{"compound": "monoclinic Ga₄TiO₈", "space_group": "#12", "system": "aluminum at the titanium position", "method": "HSE", "remark": "further charges may be stable", "transition level above valence band (0/-1) [eV]": 0.96, "transition level below conduction band (0/-1) [eV]": 3.30}
{"compound": "rhombohedral CaPdZnGe", "space_group": "#160", "method": "GGA-PBEsol", "lowest optical phonon at the zone centre (negative if imaginary) [cm⁻¹]": 69.62, "resistivity from phonons at 300 K (in the basal plane) [μΩ cm]": 32.36, "resistivity from phonons at 300 K (along c) [μΩ cm]": 57.93, "electron-phonon coupling constant λ": 0.756, "electrons' mean free path at 300 K [nm]": 4.033}
{"compound": "monoclinic La₂MgRuO₆", "space_group": "#14", "method": "r²SCAN", "volume [Å³ per atom]": 12.3}
{"compound": "orthorhombic K₂LiBaBr₅", "space_group": "#36", "method": "r²SCAN+rVV10", "field gradient Vzz (Li) [×10²¹ V/m²]": -0.077, "field gradient's asymmetry (Li)": 0.99, "quadrupole coupling size (Li) [MHz]": 0.075, "highest NQR line (Li) [MHz]": 0.043, "field gradient Vzz (Ba) [×10²¹ V/m²]": 4.92, "field gradient's asymmetry (Ba)": 0.25}
{"compound": "monoclinic In₃SnS₆", "space_group": "#11", "method": "HSE", "theoretical band gap with spin-orbit coupling [eV]": 0.00}
{"compound": "Sr2Ir5Ga4", "space_group": "Fmmm", "method": "r²SCAN", "formation energy [eV per atom]": -0.55}
{"compound": "monoclinic ZnBeS₂", "space_group": "#8", "method": "r²SCAN", "powder d [pm/V]": 4.72, "largest d with pump and harmonic polarised alike [pm/V]": 7.35, "Miller ratio [pm/V]": 0.063}
{"compound": "tetragonal MoSi₂ (001)/wolframite InNbO₄ (010) stack", "method": "r²SCAN+rVV10", "shortest distance across [Å]": 1.70, "interface dipole [eV]": 0.847}
{"compound": "trigonal CsW₃Cl₉", "space_group": "#147", "system": "T/K = 300", "method": "r²SCAN+U+rVV10", "frequency below which heat is carried in 100 nm grains (50%) [cm-1]": 22, "frequency below which heat is carried in 100 nm grains (90%) [cm-1]": 62}
{"compound": "BeVF5", "space_group": "C2/c", "method": "r²SCAN+U", "volume [Å³ per atom]": 12.0}
{"compound": "cubic Sc₃Ga₅O₁₂", "space_group": "#230", "system": "scandium vacancy", "method": "HSE", "transition level above valence band (-1/-3) [eV]": 1.74, "transition level below conduction band (-1/-3) [eV]": 3.70}
{"compound": "antifluorite Na₂Te (110)/columbite CaNb₂O₆ (010) stack", "method": "r²SCAN+rVV10", "work of separation [J/m²]": 0.694, "shortest distance across [Å]": 2.26, "interface dipole [eV]": -1.09}
{"compound": "tetragonal YCo₂Si₂", "space_group": "#139", "method": "r²SCAN", "superconducting temperature at other mu star (0.10) [K]": 0.00, "superconducting temperature at other mu star (0.16) [K]": 0.00}
{"compound": "Pd2Te2SeS", "system": "B substituting for Se in a sheet, 1 in 4", "method": "r²SCAN-L", "density of states within about 0.4 eV of the Fermi level [states/eV per atom]": 0.466}
{"compound": "Y2Cu4As5", "space_group": "I4/mmm", "system": "+1.6% uniaxial strain along [110]", "method": "r²SCAN", "volume [Å³ per atom]": 17.9}
{"compound": "YBiTe3", "space_group": "R3m", "method": "vdW-DF-cx", "step in the vacuum level across a free layer [eV]": 1.09}